Simulation summary

With HSE06, we obtain for the (001) surface of Na2Cr2O7 (P-1) (ending in Na over Na and 3 O, from the bulk band edges) an E_vac − E_VBM of 7.8 eV.

With HSE06, we obtain for a (103)-oriented surface of anti-Ruddlesden-Popper Ca₄P₂O (terminated by half a layer of Ca, with P beneath, from the bulk band edges) an E_vac − E_VBM of 2.3 eV.

Calculations on a (010)-oriented surface of ScVPt₂Sn₂ intermetallic (Pmn2₁, #31) (ScSn-terminated, with Pt beneath, from the bulk band edges) with r2SCAN yield an E_vac − E_VBM of 4.2 eV.

Calculations on a (201̄)-oriented surface of yttrium bismuth gallium sulfide Y₂BiGaS₆ (P2₁/m, #11) (S-terminated, with Bi beneath, from the bulk band edges) with HSE06 yield an E_vac − E_VBM of 6.9 eV.

With r2SCAN, we obtain for a (112̄3)-oriented surface of HoAl₃(BO₃)₄ (R32, #155) (O-terminated, with 2 O, O and Ho beneath, from the bulk band edges) (remark: 4f levels left out) an E_vac − E_VBM of 7.7 eV.

Calculations on a (101̄1)-oriented surface of magnesium palladium oxide MgPdO₃ (R3c, #161) (O-terminated, with Mg, O and Pd beneath, from the bulk band edges) with HSE06 yield an E_vac − E_VBM of 7.7 eV.

Calculations on a (112̄0)-oriented surface of Zn₄TeSe₃ (R3m, #160) (Zn₄TeSe₃-terminated, with Zn₄TeSe₃ beneath, from the bulk band edges) with r2SCAN+rVV10 yield an E_vac − E_VBM of 5.2 eV.

With HSE06, we obtain for a (001)-oriented surface of zhangpeishanite (BaClF) (Cl-terminated, with Ba beneath, from the bulk band edges) an E_vac − E_VBM of 8.3 eV.

Calculations on the (130) surface of C10H8N6Se2Zn (Cmce) (ending in H over H (out of HSe), C (out of C4H2N), C, CH (out of C4H2N), H, N, HSe, C3HN (out of C4H2N), N, C, C2H2N (out of C4H2N), H, N, Zn, N and HSe, from the bulk band edges) with r2SCAN+rVV10 yield an E_vac − E_VBM of 5.6 eV.

With r2SCAN, we obtain for a (1̄12)-oriented surface of SrLaEuNbO₆ (P1̄, #2) an E_vac − E_VBM of 2.2 eV.

Calculations on a (010)-oriented surface of CdAlSbSe (Pmn2₁, #31) with r2SCAN+rVV10 yield an E_vac − E_VBM of 4.9 eV.

Calculations on the (101) surface of MgGaVO4 (Imma) (ending in half a plane of O over Ga, from the bulk band edges) with r2SCAN+U yield an E_vac − E_VBM of 6.0 eV.